DFT results

La2CoIn (P4/mmm) by r2SCAN meta-GGA -> net magnetic moment 0.86 μB per formula unit